Ni$_2$PAs [#12], at p = 4 GPa by PBEsol -> unit-cell parameter a 11.42 angstrom, b-axis length 3.470 angstrom, c 6.011 angstrom, D$_{calc}$ 7.277 g/cm^3, mean nearest-neighbour (NN) spacing 2.281 angstrom, distance from nickel to the closest atom in its first coordination shell 2.235 angstrom
MgGeN2 [R3m], +0.75% biaxial strain in the (0001) plane by PBEsol -> unit-cell parameter a 3.224 angstrom, c 16.15 angstrom, D$_{calc}$ 4.282 g/cm^3, mean nearest-neighbour (NN) spacing 1.882 angstrom, strain perpendicular to the (0001) plane -0.295 % [measured: unstrained MgGeN2 (Pna21): density = 4.41 g/cm³ (X-ray density, X-ray powder diffraction)]
MoW$_4$S$_{10}$ [#8] by PBE+D3(BJ) -> unit-cell parameter a 12.20 angstrom, b-axis length 3.157 angstrom, c 14.11 angstrom, D$_{calc}$ 7.348 g/cm^3, mean nearest-neighbour (NN) spacing 2.405 angstrom, ∠(a, c) of the conventional cell 106.7 deg
β-cristobalite silicon dioxide [#122] by r2SCAN -> unit-cell parameter a 4.962 angstrom, c 7.325 angstrom, D$_{calc}$ 2.212 g/cm^3, mean nearest-neighbour (NN) spacing 1.613 angstrom [measured: a = 5.07, c = 7.17 Å (β-cristobalite); SiO2 (tridymite, orthorhombic): density = 2.27 g/cm³]